Task: estimate the r²SCAN result for BaTiS3 (space group Cmc2_1, no. 36).
Answer: polar double-well depth (upper bound) 9.9 meV/atom and nonpolar reference energy per atom above the polar state 9.9 meV/atom